First-principles data

1. trigonal KGaPaBr6 (space group P-31c, no. 163): r2SCAN+rVV10 convex hull distance ΔE_hull 53 meV atom⁻¹, crystal binding energy relative to isolated atoms 3.69 eV per atom, volumetric mass density 4.07 g/cc, spin-orbit-corrected formation energy per atom -1.493 eV per atom
2. monoclinic Ti2PdCu3 (space group C2/c, no. 15): r2SCAN main component V_zz of the EFG tensor at Ti 2.16 ×10²¹ V/m², EFG asymmetry parameter η at the Ti site 0.28, absolute value of eQV_zz/h at the titanium nucleus 12.9 MHz, highest Ti NQR frequency 2.74 MHz, main component V_zz of the EFG tensor at Pd 5.48 ×10²¹ V/m², EFG asymmetry parameter η at the Pd site 0.09
3. cubic Bi4Ni6O19 (space group I23, no. 197): r2SCAN largest atom-resolved magnetic moment 0.27 μB, magnetization 0.07 T, absolute spin polarisation at the Fermi level 61 %, ferromagnetic stabilization energy relative to the lowest competing magnetic order 20 meV per magnetic atom
4. monoclinic Sr5Ti2N6 (space group C2/c, no. 15), vacancy on the Ti sublattice: r2SCAN with HSE06 band edges (remark: further charges may be stable) (2+/−) CTL above the VBM 1.55 eV, (2+/−) CTL below the CBM 1.04 eV, (−/2−) CTL above the VBM 2.25 eV, (−/2−) CTL below the CBM 0.34 eV, (2−/4−) CTL above the VBM 2.40 eV, (2−/4−) CTL below the CBM 0.19 eV
5. P4/nmm SnO(001) on Fm-3m PbSe(100): r2SCAN+rVV10 ideal work of separation 0.33 J m⁻², shortest interatomic distance across the interface 3.50 Å
6. monoclinic GePN3 (space group P2_1, no. 4), at 300 K: r2SCAN κ_L ∥ a (within one 100 nm grain) 16 W/m·K, grain-interior phonon thermal conductivity parallel to b at 100 nm grain size 18 W/m·K, κ_L ∥ c (within one 100 nm grain) 16 W/m·K
7. RbBa(CO3)F (space group P-6m2): r2SCAN absolute value of eQV_zz/h at the oxygen nucleus 7.16 MHz, highest O NQR frequency 1.90 MHz, main component V_zz of the EFG tensor at F -1.79 ×10²¹ V/m², EFG asymmetry parameter η at the F site 0.00
8. Er5C2Br9 (space group P21/c): r2SCAN+rVV10 (remark: 4f levels left out) convex hull distance ΔE_hull 0.0 meV atom⁻¹, volumetric mass density 6.02 g/cc
9. tetragonal La2Pd4CuAs3 (space group P-4m2, no. 115): r2SCAN main component V_zz of the EFG tensor at La -0.43 ×10²¹ V/m², EFG asymmetry parameter η at the La site 0.50, absolute value of eQV_zz/h at the lanthanum nucleus 2.16 MHz, highest La NQR frequency 0.452 MHz, main component V_zz of the EFG tensor at Cu 3.38 ×10²¹ V/m², EFG asymmetry parameter η at the Cu site 0.00
10. orthorhombic CN (space group Pnnm, no. 58): HSE06 calculated widest DOS gap near the Fermi level E_F 5.359 eV, calculated gap between the highest occupied and lowest unoccupied levels 5.359 eV
11. TmCrO3 (space group Pnma): r2SCAN (remark: 4f moments left out) total magnetic moment per atom 0.00 Bohr magnetons per atom
12. LiMnCl4 (space group P-1): r2SCAN+U+rVV10 m_h* (DOS) 7.0 m₀, N_V (300 K) 4.7e+20 cm⁻³, valence-band separation E_v1 − E_v2 within the VBM spin channel 0.08 eV